Simulation summary

Within r2SCAN+SOC, Pb4S2SeTe (I-4m2) is found to have a cell volume of 469.8 Å³ and a number of formula units Z of 2. Within r²SCAN, SrPdIn (Pnma) is found to have a cell volume of 298.9 Å³ and a number of atoms in the cell of 12. cubic perovskite CsMgF3 was studied in HSE06, where its cell volume (5 atoms) equals 74.63 Å³ and its volume per atom equals 14.93 Å³. Within PBE, Li2ScAlO4 (lithium scandium aluminum oxide) (P-3m1) is found to have a cell volume (Z = 1) of 90.97 Å³. Within r2SCAN+rVV10, double perovskite Sr2CdWO6 (P21/c) is found to have a cell volume of 270.2 Å³ and a number of formula units Z of 2. intermetallic Tb3Ni6Ga2 (Im-3m) was studied in r²SCAN, where its cell volume (Z = 4) equals 690.8 Å³ and its volume per atom equals 15.70 Å³. Within optB88-vdW, TlYSe2 (R-3m) is found to have a cell volume (hexagonal axes) of 352.0 Å³, a number of atoms in the cell of 12 and a volume per atom of 29.33 Å³. intermetallic Pd4PtCu4 (I4/mmm) was studied in r²SCAN, where its cell volume (Z = 2) equals 244.3 Å³. In2ZrSe3 (indium zirconium selenide) (P21/m) was studied in r2SCAN+rVV10, where its cell volume (12 atoms) equals 325.3 Å³. intermetallic RhPd4Zn5 (P4/mmm) was studied in r²SCAN, where its cell volume equals 138.4 Å³ and its number of formula units Z equals 1. Ru3NiSi3 (Pnma) was studied in PBE, where its cell volume (28 atoms) equals 348.6 Å³. half-Heusler TbPtSb was studied in r²SCAN, where its cell volume (12 atoms) equals 286.2 Å³. Ta4CoIr3Ge4 (tantalum cobalt iridium germanide) (R3m) was studied in MACE-MPA-0 (machine-learned potential), where its cell volume (hexagonal axes, 36 atoms) equals 655.7 Å³. A7 Sb was studied in SevenNet-0+D3(BJ) (machine-learned potential), where its cell volume (hexagonal axes, 6 atoms) equals 180.8 Å³. Within HSE06, Fr9Bi2Sb (francium bismuth antimonide) (Immm) is found to have a cell volume (Z = 2) of 1316 Å³ and a volume per atom of 54.84 Å³. Within HSEsol, weberite Sr2Sb2O7 is found to have a cell volume (44 atoms) of 583.4 Å³. Within MACE-MPA-0 (machine-learned potential), Nb2TiGeC4 (P3m1) is found to have a cell volume (8 atoms) of 105.1 Å³. Be2AlO2N (R3m) was studied in r²SCAN, where its cell volume (hexagonal axes, 18 atoms) equals 134.1 Å³. Within r2SCAN+U+rVV10, Tl2CuFeCl6 (thallium copper iron chloride) (P21/c) is found to have a cell volume (Z = 2) of 464.6 Å³. Within PBE, IrCo2Ni (P3m1) is found to have a cell volume (Z = 1) of 48.52 Å³. Within r²SCAN, NaSrSbCl6 (P312) is found to have a cell volume of 265.0 Å³ and a number of formula units Z of 1. Within r²SCAN, MnTe (manganese telluride) (P63/mmc) is found to have a cell volume of 97.90 Å³, a number of atoms in the cell of 4 and a volume per atom of 24.48 Å³. Within r2SCAN+U, Zn2Ti2O5 (zinc titanium oxide) (Cmc21) is found to have a cell volume of 1617 Å³, a number of formula units Z of 16 and a volume per atom of 11.23 Å³. Within PET-OMat-S (machine-learned potential), ordered Ge0.25Si0.75 (Cmcm) is found to have a cell volume (16 atoms) of 338.1 Å³.